Computed values

crystal	symmetry	theory	result
AgGaCr2O8·2H2O	P-1	DFT (r2SCAN)	average QTAIM charge of Ag 0.84 e; average QTAIM charge of Ga 2.10 e; average QTAIM charge of Cr 2.20 e; average QTAIM charge of O -1.00 e; average QTAIM charge of H 0.66 e
Co2SbAs	Pmmn	DFT (r2SCAN)	average QTAIM charge of Co 0.02 e; average QTAIM charge of Sb 0.21 e; average QTAIM charge of As -0.25 e
Rb3CePu3S8	R-3m	r2SCAN+rVV10	average QTAIM charge of Rb 0.81 e; average QTAIM charge of Ce 1.92 e; average QTAIM charge of Pu 1.88 e; average QTAIM charge of S -1.25 e
Lu2CuO4	I4/mmm	r2SCAN+U	average QTAIM charge of Lu 2.20 e; average QTAIM charge of Cu 1.07 e; average QTAIM charge of O -1.37 e
Sr2NiTiO6	Fm-3m	r2SCAN+U	average QTAIM charge of Sr 1.62 e; average QTAIM charge of Ni 1.60 e; average QTAIM charge of Ti 2.33 e; average QTAIM charge of O -1.20 e
Zn3Al5	P-1	DFT (r2SCAN)	average QTAIM charge of Zn -0.74 e; average QTAIM charge of Al 0.44 e
Ti2NiSb2	P63/mmc	DFT (r2SCAN)	average QTAIM charge of Ti 1.28 e; average QTAIM charge of Ni -0.58 e; average QTAIM charge of Sb -0.99 e
IrCu6Zn10	P-31m	DFT (r2SCAN)	average QTAIM charge of Ir -0.89 e; average QTAIM charge of Cu -0.17 e; average QTAIM charge of Zn 0.19 e
Ag5Zn2Ga2	P-1	DFT (r2SCAN)	average QTAIM charge of Ag -0.16 e; average QTAIM charge of Zn 0.25 e; average QTAIM charge of Ga 0.14 e
CrMnCoGe	F-43m	DFT (r2SCAN)	average QTAIM charge of Cr 0.46 e; average QTAIM charge of Mn 0.37 e; average QTAIM charge of Co -0.26 e; average QTAIM charge of Ge -0.57 e
Tl(BF4)F	P-1	DFT (r2SCAN)	average QTAIM charge of Tl 1.45 e; average QTAIM charge of B 2.52 e; average QTAIM charge of F -0.79 e
EuThGe2O7	C2	DFT (r2SCAN)	average QTAIM charge of Eu 1.69 e; average QTAIM charge of Th 2.82 e; average QTAIM charge of Ge 2.48 e; average QTAIM charge of O -1.35 e
BaMgAgSb2	I-4m2	r2SCAN+rVV10	average QTAIM charge of Ba 1.32 e; average QTAIM charge of Mg 1.56 e; average QTAIM charge of Ag -0.34 e; average QTAIM charge of Sb -1.27 e
tetragonal Fe2B	-	DFT (r2SCAN)	average QTAIM charge of Fe 0.35 e; average QTAIM charge of B -0.70 e
Ca3Pd5Al2	P4/mbm	DFT (r2SCAN)	average QTAIM charge of Ca 1.38 e; average QTAIM charge of Pd -1.50 e; average QTAIM charge of Al 1.68 e
Sr3LaMn2Ti2O12	R-3m	r2SCAN+U	average QTAIM charge of Sr 1.63 e; average QTAIM charge of La 2.18 e; average QTAIM charge of Mn 1.93 e; average QTAIM charge of Ti 2.37 e; average QTAIM charge of O -1.31 e